DFT-r2SCAN run on rhombohedral SnAs3 [#166] finished: nearest-neighbour spacing d(As–As) = 2.46 Å, minimum tin–arsenic bond distance d_min = 2.78 Å
DFT-HSE06 run on orthorhombic V2PaGaO8 [#65] finished: calculated minimum direct energy gap = 3.02 eV, bandgap calculated with spin–orbit coupling (SOC) = 2.99 eV
DFT-HSE06 run on orthorhombic GaLiSeS [#24], (001) plane strained biaxially by +1.5% finished: lowest zone-centre optic mode frequency (negative when imaginary) = 92.20 cm^-1
DFT-r2SCAN run on orthorhombic Ga4AuCa [#63] finished: density of states at the Fermi level with spin-orbit coupling = 0.22 per eV per atom
DFT-r2SCAN run on monoclinic Ir7Y3Si4 [#12] finished: density of states at the Fermi level with spin-orbit coupling = 0.31 per eV per atom, E_coh (SOC) = 6.41 eV/atom
DFT-r2SCAN run on rhombohedral BiSrO3 [#146] finished: formation energy from the elements = -1.96 eV/atom
SG4 run on orthorhombic TiCuN2 [#62] (remark: doubtful: it includes the strain energy of another functional's geometry) finished: formation energy from the elements = -0.59 eV/atom
r2SCANh run on monoclinic Mg2Ga2C5N10 [#12] finished: cell volume per atom = 11.1 A^3/atom
r2SCAN+rVV10 run on CsHg3Cd3GeAs3Se12 [R3], (11-20) surface (remark: may be polar) finished: E_surf = 0.52 J m-2
DFT-HSE06 run on tetragonal Ag2BaBSe4 [#121], (100) surface, d_slab = 10.2 Å finished: calculated band gap = 0.00 eV
r2SCAN+rVV10 run on rhombohedral LaTlTeS [#166] finished: per-atom electron population of the occupied Tl(6s) states = 1.8, band center ε_6s − E_VBM of occupied Tl states = -5.00 eV, per-atom electron population of the occupied Tl(6p) states = 1.2, per-atom electron population of the occupied La(5d) states = 1.8, per-atom electron population of the occupied La(4f) states = 0.2, band center ε_4f − E_VBM of occupied La states = -1.66 eV
DFT-r2SCAN run on Ga3Na4Ge3O12Br sodalite finished: me* = 0.45 m_e